Computed values

r2SCAN meta-GGA predicts that Sr₂Pd₄BiAs₃ in P4̄m2, tetragonal has a magnitude of e²qQ/h at the Bi site of 571 MHz and a frequency of the uppermost Bi NQR line of 95.2 MHz.
r2SCAN+rVV10 gives C₁₂H₁₁BrN₂O in P1̄, triclinic a magnitude of e²qQ/h at the Br site of 532 MHz and a frequency of the uppermost Br NQR line of 267 MHz.
r2SCAN meta-GGA predicts that SrNiIrB₂ in I4̄m2, tetragonal has a magnitude of e²qQ/h at the Ni site of 4.94 MHz, a frequency of the uppermost Ni NQR line of 2.47 MHz, a main component Vzz of the EFG tensor at B of -0.82 ×10²¹ V/m², a η of the EFG at B of 0.90, a magnitude of e²qQ/h at the B site of 0.803 MHz and a frequency of the uppermost B NQR line of 0.452 MHz.
r2SCAN meta-GGA predicts that HfZrCo in Fddd, orthorhombic has a magnitude of e²qQ/h at the Zr site of 31.0 MHz, a frequency of the uppermost Zr NQR line of 8.56 MHz, a main component Vzz of the EFG tensor at Co of -3.41 ×10²¹ V/m², a η of the EFG at Co of 0.53, a magnitude of e²qQ/h at the Co site of 34.6 MHz and a frequency of the uppermost Co NQR line of 7.21 MHz.
r2SCAN meta-GGA predicts that Zr₂TiRh₂In₃ in Amm2, orthorhombic has a magnitude of e²qQ/h at the Ti site of 20.4 MHz, a frequency of the uppermost Ti NQR line of 4.32 MHz, a main component Vzz of the EFG tensor at Rh of 9.83 ×10²¹ V/m² and a η of the EFG at Rh of 0.15.
r2SCAN meta-GGA predicts that Ca3Ru4Si4 in I-43m has a magnitude of e²qQ/h at the Ru site of 59.4 MHz, a frequency of the uppermost Ru NQR line of 17.8 MHz, a main component Vzz of the EFG tensor at Si of -3.82 ×10²¹ V/m² and a η of the EFG at Si of 0.00.
r2SCAN+rVV10 predicts that Cs2BeSe2 in Cmmm has a magnitude of e²qQ/h at the Be site of 1.65 MHz, a frequency of the uppermost Be NQR line of 0.827 MHz, a main component Vzz of the EFG tensor at Se of 4.69 ×10²¹ V/m² and a η of the EFG at Se of 0.38.
r2SCAN+rVV10 gives CsOsCl₆ in R3̄m, rhombohedral a magnitude of e²qQ/h at the Cl site of 37.7 MHz and a frequency of the uppermost Cl NQR line of 18.8 MHz.
r2SCAN+U predicts that La₂MgVO₆ in P2₁/c, monoclinic has a magnitude of e²qQ/h at the Mg site of 1.55 MHz, a frequency of the uppermost Mg NQR line of 0.440 MHz, a main component Vzz of the EFG tensor at V of 5.71 ×10²¹ V/m², a η of the EFG at V of 0.13, a magnitude of e²qQ/h at the V site of 7.18 MHz and a frequency of the uppermost V NQR line of 1.54 MHz.
r2SCAN meta-GGA predicts that BaIr₂GeAs in I4mm, tetragonal has a magnitude of e²qQ/h at the Ge site of 11.2 MHz, a frequency of the uppermost Ge NQR line of 1.87 MHz, a main component Vzz of the EFG tensor at As of -4.35 ×10²¹ V/m², a η of the EFG at As of 0.00, a magnitude of e²qQ/h at the As site of 32.7 MHz and a frequency of the uppermost As NQR line of 16.3 MHz.
r2SCAN meta-GGA predicts that Nb2VRu3 in Pmma has a magnitude of e²qQ/h at the V site of 1.69 MHz and a frequency of the uppermost V NQR line of 0.353 MHz.
r2SCAN meta-GGA predicts that Na₄LiBiO₅ in C2/m, monoclinic has a magnitude of e²qQ/h at the Bi site of 522 MHz and a frequency of the uppermost Bi NQR line of 86.9 MHz.
r2SCAN+rVV10 predicts that C₅H₅NO₄S in P2₁2₁2₁, orthorhombic has a magnitude of e²qQ/h at the S site of 3.05 MHz and a frequency of the uppermost S NQR line of 1.55 MHz.
r2SCAN meta-GGA gives SrSc₂Ga₄ in Immm, orthorhombic a magnitude of e²qQ/h at the Sc site of 8.43 MHz and a frequency of the uppermost Sc NQR line of 1.80 MHz.
r2SCAN meta-GGA gives NiZn2Al6 in P-62m a magnitude of e²qQ/h at the Zn site of 14.1 MHz and a frequency of the uppermost Zn NQR line of 4.22 MHz.
r2SCAN meta-GGA predicts that Cs₂Al₂O(PO₄)₂ in P1̄, triclinic has a magnitude of e²qQ/h at the Al site of 8.56 MHz, a frequency of the uppermost Al NQR line of 2.57 MHz, a main component Vzz of the EFG tensor at P of -4.38 ×10²¹ V/m² and a η of the EFG at P of 0.12.
r2SCAN+rVV10 gives CsRb₂AlS₃ in C2/m, monoclinic a magnitude of e²qQ/h at the Al site of 6.99 MHz and a frequency of the uppermost Al NQR line of 1.99 MHz.
r2SCAN meta-GGA gives ScNb₂Al₄ in I4/mmm, tetragonal a magnitude of e²qQ/h at the Nb site of 65.4 MHz, a frequency of the uppermost Nb NQR line of 10.9 MHz, a main component Vzz of the EFG tensor at Al of -3.49 ×10²¹ V/m², a η of the EFG at Al of 0.29, a magnitude of e²qQ/h at the Al site of 12.4 MHz and a frequency of the uppermost Al NQR line of 3.65 MHz.
r2SCAN meta-GGA predicts that RbMgPO₄ (rubidium magnesium phosphate) in Pnma, orthorhombic has a magnitude of e²qQ/h at the Mg site of 2.73 MHz, a frequency of the uppermost Mg NQR line of 0.755 MHz, a main component Vzz of the EFG tensor at P of -0.29 ×10²¹ V/m² and a η of the EFG at P of 0.79.
r2SCAN+rVV10 predicts that Tl₃Mn₂VTe₆ in C2/m, monoclinic has a magnitude of e²qQ/h at the V site of 1.59 MHz and a frequency of the uppermost V NQR line of 0.330 MHz.
r2SCAN+rVV10 predicts that RbKPoSe4 in Cm has a magnitude of e²qQ/h at the K site of 1.23 MHz, a frequency of the uppermost K NQR line of 0.663 MHz, a main component Vzz of the EFG tensor at Po of -241 ×10²¹ V/m² and a η of the EFG at Po of 0.03.
r2SCAN+rVV10 predicts that huangite (CaAl₆(SO₄)₄(OH)₁₂) has a magnitude of e²qQ/h at the Al site of 9.00 MHz and a frequency of the uppermost Al NQR line of 2.70 MHz.
r2SCAN meta-GGA predicts that MgZn₂BeO₄ in I4̄2m, tetragonal has a magnitude of e²qQ/h at the Zn site of 5.45 MHz, a frequency of the uppermost Zn NQR line of 1.63 MHz, a main component Vzz of the EFG tensor at Be of -0.006 ×10²¹ V/m², a η of the EFG at Be of 0.00, a magnitude of e²qQ/h at the Be site of 0.0073 MHz and a frequency of the uppermost Be NQR line of 0.0037 MHz.
r2SCAN meta-GGA gives MgV₄AlC₂ in P6̄m2, hexagonal a magnitude of e²qQ/h at the Al site of 13.1 MHz, a frequency of the uppermost Al NQR line of 3.92 MHz, a main component Vzz of the EFG tensor at C of 0.18 ×10²¹ V/m² and a η of the EFG at C of 0.00.